CuPt₃Y₂Si₄ (P4̄m2, no. 115)
functional: r²SCAN
colour parameter L*: 71
CIELAB a*: 9
b*: 4
chroma in the CIE L*a*b* colour space: 10

CrInSe₂ (R3m, no. 160)
functional: r²SCAN
colour parameter L*: 71
CIELAB a*: -2
b*: 2
chroma in the CIE L*a*b* colour space: 3